According to r2SCAN+rVV10, Mn3Cl8 (C2/m) has a density ρ of 2.95 g/cc, a decomposition energy ΔEd (compound minus competing phases) of 21 meV atom⁻¹ and a cohesive energy (E_coh) of 3.36 eV per atom.
At the r2SCAN level, CaAl2O4 (R3m) shows a density ρ of 1.97 g/cc, a decomposition energy ΔEd (compound minus competing phases) of 163 meV atom⁻¹ and a cohesive energy (E_coh) of 6.11 eV per atom. Experimentally, CaAl2O4 (monoclinic, P21/c) has a density of 2.98 g/cm³ (298 K).
At the rev-vdW-DF2 level, Ge2MoSe2F4 (P-6m2) shows a density ρ of 4.78 g/cc and a decomposition energy ΔEd (compound minus competing phases) of 203 meV atom⁻¹.
At the r2SCAN level, Mn10Al11Si9 (P4) shows a density ρ of 5.06 g/cc, a decomposition energy ΔEd (compound minus competing phases) of 24 meV atom⁻¹, a cohesive energy (E_coh) of 4.08 eV per atom and a D(EF) of 0.15 per eV per atom.
At the r2SCAN level, U2O5 (R3m) shows a density ρ of 10.67 g/cc, a decomposition energy ΔEd (compound minus competing phases) of 197 meV atom⁻¹ and a cohesive energy (E_coh) of 6.92 eV per atom. In experiments on U2O5 (orthorhombic, Pnma), the density is 8.35 g/cm³ (X-ray).
According to r2SCAN, Na2CdO2 (Pna21) has a density ρ of 4.46 g/cc, a decomposition energy ΔEd (compound minus competing phases) of 15 meV atom⁻¹ and a cohesive energy (E_coh) of 3.11 eV per atom.
At the r2SCAN+U level, KPdCrF6 (C2) shows a density ρ of 3.59 g/cc and a decomposition energy ΔEd (compound minus competing phases) of 24 meV atom⁻¹.
At the r2SCAN+rVV10 level, CrB-type ThPt shows a density ρ of 14.56 g/cc, a decomposition energy ΔEd (compound minus competing phases) of -128 meV atom⁻¹, a cohesive energy (E_coh) of 7.51 eV per atom and a D(EF) of 0.60 per eV per atom.
According to r2SCAN, Y2Ti3MoO12 (P-1) has a density ρ of 4.92 g/cc, a decomposition energy ΔEd (compound minus competing phases) of 8 meV atom⁻¹ and a cohesive energy (E_coh) of 6.72 eV per atom.
According to PBE, K2PdCl6 (I4/m) has a density ρ of 2.65 g/cc, a decomposition energy ΔEd (compound minus competing phases) of -93 meV atom⁻¹ and a cohesive energy (E_coh) of 2.76 eV per atom.
According to r2SCAN+rVV10, KAg3Te3 (Fmmm) has a density ρ of 5.84 g/cc, a decomposition energy ΔEd (compound minus competing phases) of 82 meV atom⁻¹, a cohesive energy (E_coh) of 2.86 eV per atom and a D(EF) of 0.41 per eV per atom.
According to r2SCAN, Li3Rh2In3 (I-42d) has a density ρ of 7.27 g/cc, a cohesive energy (E_coh) of 3.31 eV per atom and a D(EF) of 0.42 per eV per atom.
At the r2SCAN level, Ca2AuSb (Fm-3m) shows a density ρ of 6.30 g/cc and a decomposition energy ΔEd (compound minus competing phases) of 21 meV atom⁻¹.
According to r2SCAN+rVV10, CaCoB (P4/nmm) has a density ρ of 3.59 g/cc, a cohesive energy (E_coh) of 4.80 eV per atom and a D(EF) of 0.176 per eV per atom.
According to r2SCAN+rVV10, Ba2Mg3CdSb4 (C222) has a density ρ of 5.16 g/cc, a decomposition energy ΔEd (compound minus competing phases) of 38 meV atom⁻¹ and a cohesive energy (E_coh) of 3.09 eV per atom.
According to PBE, antiperovskite Co3CuN has a density ρ of 8.09 g/cc, a decomposition energy ΔEd (compound minus competing phases) of 53 meV atom⁻¹, a cohesive energy (E_coh) of 4.72 eV per atom and a D(EF) of 1.27 per eV per atom.
At the r2SCAN level, CrRhTe2 (P-3m1) shows a density ρ of 7.93 g/cc, a decomposition energy ΔEd (compound minus competing phases) of 96 meV atom⁻¹, a cohesive energy (E_coh) of 3.68 eV per atom and a D(EF) of 0.62 per eV per atom.
According to r2SCAN+rVV10, Ag2PtCl6 (Fm-3m) has a density ρ of 5.16 g/cc, a decomposition energy ΔEd (compound minus competing phases) of 161 meV atom⁻¹ and a cohesive energy (E_coh) of 2.82 eV per atom.
At the r2SCAN level, LiRhTiO4 (Ima2) (no spin) shows a density ρ of 4.99 g/cc and a cohesive energy (E_coh) of 5.55 eV per atom. Experiment gives LiRhTiO4 (spinel, Fd-3m) a density of 4.94 g/cm³ (X-ray).
At the r2SCAN level, ZnMoN2 (Pna21) shows a density ρ of 6.49 g/cc.
According to r2SCAN, MgTi2CrPt4 (I4/mmm) has a density ρ of 13.03 g/cc, a decomposition energy ΔEd (compound minus competing phases) of 80 meV atom⁻¹, a cohesive energy (E_coh) of 5.45 eV per atom and a D(EF) of 0.53 per eV per atom.
At the r2SCAN+U+rVV10 level, CrCl (Cmcm) shows a density ρ of 3.51 g/cc and a decomposition energy ΔEd (compound minus competing phases) of 468 meV atom⁻¹.
According to r2SCAN+U, SrCrRhO4 (P21/m) has a density ρ of 5.59 g/cc and a decomposition energy ΔEd (compound minus competing phases) of 14 meV atom⁻¹.
At the r2SCAN level, Y3NiIn3Ga2 (P-62m) shows a density ρ of 6.94 g/cc, a cohesive energy (E_coh) of 4.02 eV per atom and a D(EF) of 0.277 per eV per atom.
According to r2SCAN+rVV10, NiAs-type CrS has a density ρ of 4.43 g/cc, a cohesive energy (E_coh) of 4.29 eV per atom and a D(EF) of 0.423 per eV per atom. In experiments on it, the density is 4.85 g/cm³ (hexagonal). In experiments on CrS (phase not stated), the cohesive energy is 824 kJ/mol (heats of formation).
According to r2SCAN, Cs2Cu3ZrF12 (R-3m) has a density ρ of 4.26 g/cc, a decomposition energy ΔEd (compound minus competing phases) of 1 meV atom⁻¹ and a cohesive energy (E_coh) of 4.39 eV per atom.
At the r2SCAN level, TaTcO4 (P-1) shows a density ρ of 8.50 g/cc, a decomposition energy ΔEd (compound minus competing phases) of 105 meV atom⁻¹, a cohesive energy (E_coh) of 6.59 eV per atom and a D(EF) of 0.20 per eV per atom.
According to PBE+U, rutile-type FeF2 has a density ρ of 4.03 g/cc. Experiment gives it a density of 4.28 g/cm³ (rutile).
According to r2SCAN+rVV10, Cu2MgGeTe4 (Pmn21) has a density ρ of 5.44 g/cc, a decomposition energy ΔEd (compound minus competing phases) of 37 meV atom⁻¹ and a cohesive energy (E_coh) of 3.32 eV per atom.
According to r2SCAN, LiAlGe (F-43m) has a density ρ of 3.33 g/cc.
According to r2SCAN, Cu2ZrF10 (P-6m2) has a density ρ of 3.88 g/cc and a cohesive energy (E_coh) of 4.19 eV per atom.
At the r2SCAN+rVV10 level, TiTa2S6 (P-31m) shows a density ρ of 5.72 g/cc, a decomposition energy ΔEd (compound minus competing phases) of 6 meV atom⁻¹, a cohesive energy (E_coh) of 5.76 eV per atom and a D(EF) of 0.42 per eV per atom.